Calculated properties

## Zn4CdS4Se (space group I-4m2)
r²SCAN results
volume of the unit cell: 425.2 Å³
number of formula units Z: 2

## alpha-bismuth triborate
GGA-PBE results
volume of the unit cell: 248.3 Å³
number of atoms in the cell: 20

## NaBaN (space group I4mm)
GGA-PBEsol results
volume of the unit cell: 120.2 Å³
number of atoms in the cell: 6

## PbSi2Ge3 (space group Pmn21)
GGA-PBE results
volume of the unit cell (Z = 2): 302.5 Å³